Computed values

| crystal | space group | case | theory | volume [Å³ per atom] |
|---|---|---|---|---|
| CoPt0.75Sn0.25F6 | R-3 | random alloy | r2SCAN+U | 12.6 |